DFT results

According to r2SCAN+SOC, Rb2TcI2Cl4 in I4/mmm, No. 139 has an orbital moments (spins along c, Tc) of -0.042 μB, an orbital moments (spins along c, Cl) of 0.004 μB and an orbital moments (spins along a, Cl) of 0.002 μB.